Calculated properties

NiIr5 in Amm2 / DFT-r2SCAN / states at the Fermi level per eV per atom of its element (Ni 3d): 1.02 / states at the Fermi level per eV per atom of its element (Ir 5d): 0.96
FePd5 in R32 / PBEsol+DMFT / largest lasting moment of a d shell in the paramagnet: 3.103 μB / largest instantaneous moment of a d shell: 3.191 μB
Li₄InAsO₆ in C2, substitutional silicon impurity at the arsenic site (Si_As), at the chemical potential limit most favorable to the defect / r2SCAN with HSE06 band edges (remark: further charges may be stable) / formation energy with Fermi level at valence band top (charge 0): 1.20 eV / formation energy with Fermi level at valence band top (charge -1): 2.82 eV
V₆IrAu in Pm3̄ / DFT-r2SCAN (remark: metallic, and in good metals electrons carry most of the heat) / bulk over shear modulus: 1.86 / longitudinal sound speed: 5.71 km/s / transverse sound speed: 3.20 km/s / mean sound speed: 3.56 km/s / Debye temperature: 441 K / minimum lattice thermal conductivity: 1.2 W/(m K)
Ba₂IrCu in R3m, under 2 GPa pressure / DFT (LDA) / volume: 30 Å³ per atom
CuZnO(AsO4) in Pnnm / DFT-r2SCAN / distance to the next valence band: 0.06 eV
NdSmCl₃ in C2/m / r2SCAN+rVV10 / hole mass (at 5° from a): 1.7 m_e / hole mass (along b): 1.9 m_e / hole mass (at 5° from the normal to the ab plane): 12 m_e
Pt4Cu3Al in I4/mmm / PET-OMAD-S (machine-learned potential) / elastic constant C44: 96.63 GPa / Poisson's ratio (Hill average): 0.342 / longitudinal speed of sound in a polycrystal: 4.351 km/s / transverse speed of sound in a polycrystal: 2.133 km/s / elastic Debye temperature: 300.3 K
Mg₂CdTeSe₂ in Cmc2₁ / r2SCAN+rVV10 / energy of formation: -1.1 eV per atom
C₉H₁₀N₄S₂ in P1̄, small electron polaron / r2SCAN+rVV10 / trapping energy: 0.57 eV / level below conduction band: 2.89 eV / distortion energy: 2.32 eV
BaPdO₃ in P6₃cm / DFT-r2SCAN / highest phonon frequency: 618 cm-1 / highest longitudinal phonon frequency at gamma: 617 cm-1 / mean phonon frequency: 323 cm-1 / Debye temperature of the mean phonon frequency: 619 K / widest phonon gap: 29 cm-1 / zero point energy: 60.0 meV/atom
LaAcI₅ in P2₁/m / r2SCAN+rVV10 / electrons per atom (filled shells, La 5d): 1.9 / electrons per atom (filled shells, La 4f): 0.2 / band centre from the valence band top (filled shells, La 4f): -2.60 eV / electrons per atom (filled shells, Ac 6d): 2.0 / electrons per atom (filled shells, Ac 5f): 0.4 / band centre from the valence band top (filled shells, Ac 5f): -3.35 eV
ZnNi2O4 in I41/a / r2SCAN+U / net moment: 0.3 μB per atom
NiCu₃Ga in Cmcm / DFT-r2SCAN / permittivity at 633 nm (ε1): -9.3 / permittivity at 633 nm (ε2): 18
rock salt CaSe in Fm3̄m / DD-RSH-CAM / calculated band gap by DD-RSH-CAM: 3.46 eV [expt.: band gap 3.85 eV (NaCl type, single crystal, 2 K, indirect, X conduction band to Gamma valence band)]
Mg2CdZnO4 in I-42m, interstitial H / r2SCAN with HSE06 band edges / transition level above valence band (+1/0): 2.92 eV / transition level below conduction band (+1/0): 0.07 eV
In₆MoO₁₂(0001) in R3̄, 3 O termination above 3 O and 3 In / DFT-r2SCAN / surface energy: 0.7 J/m²
Li₆Hf₂ZrN₆ in P3̄1m / DFT-r2SCAN / energy above hull: 1 meV/atom / cohesive energy: 5.12 eV/atom / density: 6.38 g/cm³ / formation energy with spin-orbit coupling: -1.341 eV/atom
KLi₂F₃ in Immm, (010) plane strained biaxially by +0.8% / DFT-PBEsol / lowest optical phonon at the zone centre (negative if imaginary): 121.3 cm⁻¹
SiO₂ in P1, substitutional niobium impurity at the silicon site (Nb_Si) (site 2 of 4), dopant: Nb, 25% / DFT-PBEsol / lattice constant a: 5.137 Å / lattice constant b: 7.247 Å / lattice constant c: 7.089 Å / mean distance from the doped site to its 4 nearest neighbours: 1.909 Å / change in volume per atom: 13.51 %
film of Ti₅Te₄ on c-BN (001) / r2SCAN with HSE06 band edges (remark: this method failed its lab check) / electron barrier: 2.77 eV / hole barrier: 3.01 eV
KUVO6 in P21/c / DFT-r2SCAN / mean Bader basin volume (K): 21.1 Å³ / mean Bader basin volume (U): 14.1 Å³ / mean Bader basin volume (V): 7.1 Å³ / mean Bader basin volume (O): 16.5 Å³
Fr₂WBr₆(1 1 1) in Fm3̄m, 6.2 Å thick layer / DFT-r2SCAN / mean distance to the nearest neighbour: 2.817 Å / distance between the film's outermost nuclei: 2.959 Å / shortest distance between two atoms: 2.540 Å
Au₄Ni₃ in Cm / v2-sregTM / density of states within about 0.2 eV of the Fermi level: 0.901 states/eV per atom / spin polarisation near the Fermi level: -57.34 % / largest spin moment on one atom: 0.538 μB